monoclinic sodium vanadium oxide (Na2V3O7) (space group No. 12)
functional: r²SCAN
magnetic moment: 0.00 μB/formula unit

monoclinic holmium platinum germanide (Ho2Pt9Ge3) (space group No. 15)
functional: r²SCAN
remark: 4f moments left out
magnetic moment: 0.00 μB/formula unit

rhombohedral cesium gadolinium bromide (Cs3Gd2Br9) (space group No. 167)
functional: r²SCAN+rVV10
magnetic moment: 0.00 μB/formula unit

monoclinic VTeS2 (space group No. 10)
functional: r²SCAN+rVV10
magnetic moment: 0.8 μB/formula unit

tetragonal intermetallic Nb3FeRh2 (space group No. 123)
functional: r²SCAN
remark: another spin order may be lower
magnetic moment: 1.71 μB/formula unit

monoclinic platinum cobalt iridium oxide (PtCoIr2O6) (space group No. 10)
functional: r²SCAN
magnetic moment: 0.1 μB/formula unit

monoclinic potassium sodium manganese oxide (KNaMn2O4) (space group No. 12)
functional: r²SCAN+U+rVV10
magnetic moment: 0.00 μB/formula unit

Suzuki-type CdNa6Cl8
functional: r²SCAN+rVV10
magnetic moment: 0.00 μB/formula unit

tetragonal IrOs4Ta2SiB2 (space group No. 127)
functional: GGA-PBE
magnetic moment: 0.00 μB/formula unit

MoI2 (space group Cmce)
functional: r²SCANh
magnetic moment: 0.00 μB/formula unit

cubic cadmium zinc selenide (CdZn3Se4) (space group No. 215)
functional: r²SCAN+rVV10
magnetic moment: 0.00 μB/formula unit

Li3YNp2Se6 (space group C2/m)
functional: r²SCAN
magnetic moment: 8.00 μB/formula unit